{"formula": "NaMn2Te3", "sg": "#12", "xc": "r2SCAN+DMFT at 600 K with no U on the anions and a fixed double counting", "solar absorptance of an insulator's 200 nm film by DMFT [%]": 90, "photon energy at which an insulator's absorption reaches 5 per μm by DMFT [eV]": 0.8, "absorption coefficient at 5000 nm by DMFT [per μm]": 0.0, "reflectance at 5000 nm by DMFT [%]": 27}